{"formula": "monoclinic Cu₂CdIn₂Se₅", "sg": "Cm, monoclinic", "case": "electrons in the conduction band", "xc": "HSE06 + spin-orbit coupling", "600 K Seebeck coefficient when doped to 1e+18 carriers per cubic centimeter [uV/K]": -270, "600 K Seebeck coefficient when doped to 1e+19 carriers per cubic centimeter [uV/K]": -118}
{"formula": "NaCl-type praseodymium phosphide", "case": "hole-type charge carriers", "xc": "HSE06 hybrid DFT", "600 K Seebeck coefficient when doped to 1e+18 carriers per cubic centimeter [uV/K]": -6, "600 K Seebeck coefficient when doped to 1e+19 carriers per cubic centimeter [uV/K]": -5, "600 K Seebeck coefficient when doped to 1e+20 carriers per cubic centimeter [uV/K]": 2, "600 K Seebeck coefficient when doped to 1e+21 carriers per cubic centimeter [uV/K]": 41}
{"formula": "alpha-titanium nitride bromide", "sg": "Pmmn, orthorhombic", "case": "hole-type charge carriers", "xc": "HSE06 + spin-orbit coupling", "600 K Seebeck coefficient when doped to 1e+18 carriers per cubic centimeter [uV/K]": 546, "600 K Seebeck coefficient when doped to 1e+19 carriers per cubic centimeter [uV/K]": 348, "600 K Seebeck coefficient when doped to 1e+20 carriers per cubic centimeter [uV/K]": 159, "600 K Seebeck coefficient when doped to 1e+21 carriers per cubic centimeter [uV/K]": 51}
{"formula": "tetragonal SrZnCl₄", "sg": "I4₁/a, tetragonal", "case": "hole-type charge carriers", "xc": "r2SCAN + spin-orbit coupling", "600 K Seebeck coefficient when doped to 1e+18 carriers per cubic centimeter [uV/K]": 780, "600 K Seebeck coefficient when doped to 1e+19 carriers per cubic centimeter [uV/K]": 582, "600 K Seebeck coefficient when doped to 1e+20 carriers per cubic centimeter [uV/K]": 384, "600 K Seebeck coefficient when doped to 1e+21 carriers per cubic centimeter [uV/K]": 190}
{"formula": "tetragonal Cu₂MgGeSe₄", "sg": "I4̄2m, tetragonal", "case": "hole-type charge carriers", "xc": "r2SCAN + spin-orbit coupling", "remark": "The undoped crystal's own electrons and holes change the coefficient by 10 μV/K or more up to 10¹⁸ per cm³ at 600 K and up to 10¹⁹ at 900 K, and the second set's often at heavier doping and lower temperature too. Those values, of which some even have their sign reversed, hang on the gap, and on giving electrons and holes the same relaxation time. r2SCAN usually makes a gap too narrow. HSE06 gives these bands a gap of 1.15 eV", "600 K Seebeck coefficient when doped to 1e+18 carriers per cubic centimeter [uV/K]": 284, "600 K Seebeck coefficient when doped to 1e+19 carriers per cubic centimeter [uV/K]": 463, "600 K Seebeck coefficient when doped to 1e+20 carriers per cubic centimeter [uV/K]": 281, "600 K Seebeck coefficient when doped to 1e+21 carriers per cubic centimeter [uV/K]": 128}
{"formula": "triclinic cyclopentadienylzirconium tribromide", "sg": "P1̄, triclinic", "case": "hole-type charge carriers", "xc": "r2SCAN + spin-orbit coupling", "600 K Seebeck coefficient when doped to 1e+18 carriers per cubic centimeter [uV/K]": 697, "600 K Seebeck coefficient when doped to 1e+19 carriers per cubic centimeter [uV/K]": 499, "600 K Seebeck coefficient when doped to 1e+20 carriers per cubic centimeter [uV/K]": 302, "600 K Seebeck coefficient when doped to 1e+21 carriers per cubic centimeter [uV/K]": 110}
{"formula": "cubic potassium cadmium fluoride", "sg": "Pm3̄m, cubic", "case": "electrons in the conduction band", "xc": "r2SCAN + spin-orbit coupling", "600 K Seebeck coefficient when doped to 1e+18 carriers per cubic centimeter [uV/K]": -487, "600 K Seebeck coefficient when doped to 1e+19 carriers per cubic centimeter [uV/K]": -291, "600 K Seebeck coefficient when doped to 1e+20 carriers per cubic centimeter [uV/K]": -118}
{"formula": "rhombohedral strontium nitride bromide", "sg": "R3̄m, rhombohedral", "case": "hole-type charge carriers", "xc": "HSE06 + spin-orbit coupling", "remark": "The holes are so heavy that they may hop rather than move in bands, which the calculation assumes", "600 K Seebeck coefficient when doped to 1e+18 carriers per cubic centimeter [uV/K]": 926, "600 K Seebeck coefficient when doped to 1e+19 carriers per cubic centimeter [uV/K]": 728, "600 K Seebeck coefficient when doped to 1e+20 carriers per cubic centimeter [uV/K]": 529, "600 K Seebeck coefficient when doped to 1e+21 carriers per cubic centimeter [uV/K]": 332}
{"formula": "rhombohedral magnesium hafnate", "sg": "R3c, rhombohedral", "case": "hole-type charge carriers", "xc": "r2SCAN + spin-orbit coupling", "600 K Seebeck coefficient when doped to 1e+18 carriers per cubic centimeter [uV/K]": 852, "600 K Seebeck coefficient when doped to 1e+19 carriers per cubic centimeter [uV/K]": 654, "600 K Seebeck coefficient when doped to 1e+20 carriers per cubic centimeter [uV/K]": 456, "600 K Seebeck coefficient when doped to 1e+21 carriers per cubic centimeter [uV/K]": 263}
{"formula": "Sr5(AsO4)3F", "sg": "P63/m", "case": "holes", "xc": "r2SCAN + spin-orbit coupling", "remark": "The holes are so heavy that they may hop rather than move in bands, which the calculation assumes", "600 K Seebeck coefficient when doped to 1e+18 carriers per cubic centimeter [uV/K]": 814, "600 K Seebeck coefficient when doped to 1e+19 carriers per cubic centimeter [uV/K]": 616, "600 K Seebeck coefficient when doped to 1e+20 carriers per cubic centimeter [uV/K]": 418, "600 K Seebeck coefficient when doped to 1e+21 carriers per cubic centimeter [uV/K]": 222}
{"formula": "hexagonal Rb₂ThF₆", "sg": "P6̄2m, hexagonal", "case": "hole-type charge carriers", "xc": "r2SCAN + spin-orbit coupling", "remark": "The holes are so heavy that they may hop rather than move in bands, which the calculation assumes", "600 K Seebeck coefficient when doped to 1e+18 carriers per cubic centimeter [uV/K]": 862, "600 K Seebeck coefficient when doped to 1e+19 carriers per cubic centimeter [uV/K]": 663, "600 K Seebeck coefficient when doped to 1e+20 carriers per cubic centimeter [uV/K]": 465, "600 K Seebeck coefficient when doped to 1e+21 carriers per cubic centimeter [uV/K]": 269}
{"formula": "tetragonal La₂Zr₂O₅S₂", "sg": "I4/mmm, tetragonal", "case": "hole-type charge carriers", "xc": "r2SCAN + spin-orbit coupling", "600 K Seebeck coefficient when doped to 1e+18 carriers per cubic centimeter [uV/K]": 631, "600 K Seebeck coefficient when doped to 1e+19 carriers per cubic centimeter [uV/K]": 434, "600 K Seebeck coefficient when doped to 1e+20 carriers per cubic centimeter [uV/K]": 246, "600 K Seebeck coefficient when doped to 1e+21 carriers per cubic centimeter [uV/K]": 117}